[r2SCAN+rVV10] BaLu2Se4 (Pnma): first-neighbor distance r(Lu–Se) = 2.76 Å, first-neighbor distance r(Ba–Se) = 3.27 Å